First-principles data

- Ag2 Ba1 K1 Po4 (I4mm, no. 107): r2SCAN meta-GGA unit cell volume 544.6 Å³, number of formula units Z 2